Simulation summary

compound & symmetry & functional & result \\
\hline
C6H14N8O4 & P21/c & r2SCAN+rVV10 & unit cell volume 537.6 Å³; number of atoms in the cell 64; volume per atom 8.400 Å³ \\
Ga6Al2Se5S3 & P3m1 & rev-vdW-DF2 & cell volume V 379.6 Å³; number of atoms in the cell 16 \\
Ge$_{5}$Te$_{3}$ & P-3m1, no. 164 & r2SCAN+rVV10 & conventional cell volume (16 atoms) 426.7 Å³ \\
CuGePO & R3m & LDA & unit cell volume (hexagonal axes) 181.8 Å³; number of atoms in the cell 12; volume per atom 15.15 Å³ \\
Hf2GeSi2 & P4/mbm & PET-OMat-S (machine-learned potential) & volume of the conventional unit cell 175.9 Å³; number of atoms in the cell 10 \\
CoIrSi2 & Pmn21 & PBEsol & volume of the unit cell (8 atoms) 101.4 Å³; volume per atom 12.67 Å³ \\
MoAl$_{2}$B$_{2}$ & Imm2, no. 44 & PBEsol & volume of the conventional unit cell (10 atoms) 123.8 Å³ \\
ordered MgBe$_{4}$Se$_{4.25}$S$_{0.75}$ & P-4m2, no. 115 & r2SCAN+rVV10 & conventional cell volume 728.0 Å³; number of atoms in the cell 40; volume per atom 18.20 Å³ \\